| crystal | space group | method | result |
|---|---|---|---|
| FeNb4C2 | No. 63 | DFT (r2SCAN) | Curie transition temperature 308 K; mean-field transition temperature T_MF 434 K; Curie-Weiss temperature θ_CW 434 K; magnon bandwidth 244 meV |
| InVBF6 | No. 1 | r²SCAN+U+rVV10 | Curie transition temperature 1.0 K; mean-field transition temperature T_MF 1.6 K; Curie-Weiss temperature θ_CW 1.6 K; magnon bandwidth 0.50 meV; magnon stiffness 1.1 meV Å²; exchange stiffness constant A_ex 0.01 pJ/m |
| Zn3AgCo2 | No. 65 | DFT (r2SCAN) | Curie transition temperature 447 K; mean-field transition temperature T_MF 574 K; Curie-Weiss temperature θ_CW 574 K; magnon bandwidth 334 meV |
| FeNi2S4 | No. 227 | DFT (r2SCAN) | Curie transition temperature 847 K; mean-field transition temperature T_MF 986 K; Curie-Weiss temperature θ_CW 986 K |
| Rb2NaMnBr6 | Fm-3m | DFT (r2SCAN) | Curie transition temperature 187 K; mean-field transition temperature T_MF 234 K; Curie-Weiss temperature θ_CW 234 K; magnon bandwidth 41 meV |
| LaRu3Ga2 | P6/mmm | DFT (r2SCAN) | Curie transition temperature 450 K; mean-field transition temperature T_MF 711 K; Curie-Weiss temperature θ_CW 711 K; magnon bandwidth 799 meV |
| TiCoSi | Pnma | DFT (r2SCAN) | Curie transition temperature 148 K; mean-field transition temperature T_MF 187 K; Curie-Weiss temperature θ_CW 187 K; magnon bandwidth 197 meV |
| MoO2 | Fm-3m | r²SCAN+U | Curie transition temperature 144 K; mean-field transition temperature T_MF 205 K; Curie-Weiss temperature θ_CW 205 K; magnon bandwidth 85 meV; magnon stiffness 60 meV Å²; exchange stiffness constant A_ex 1.6 pJ/m |
| CrMnSr2O6 | No. 225 | DFT (r2SCAN) | Curie transition temperature 552 K; mean-field transition temperature T_MF 733 K; Curie-Weiss temperature θ_CW -535 K; magnon bandwidth 258 meV |
| Ni5CuSe8 | No. 216 | DFT (r2SCAN) | Curie transition temperature 249 K; mean-field transition temperature T_MF 298 K; magnon bandwidth 369 meV |
| BaV(PO4)2 | P-1 | r²SCAN+U | Curie transition temperature 4.7 K; mean-field transition temperature T_MF 9.9 K; Curie-Weiss temperature θ_CW 9.9 K; magnon bandwidth 7.9 meV; magnon stiffness 5.4 meV Å²; exchange stiffness constant A_ex 0.01 pJ/m |
| HfCrPtO6 | No. 102 | DFT (r2SCAN) | Curie transition temperature 70 K; mean-field transition temperature T_MF 97 K; Curie-Weiss temperature θ_CW 97 K; magnon bandwidth 55 meV; magnon stiffness 87 meV Å²; exchange stiffness constant A_ex 0.71 pJ/m |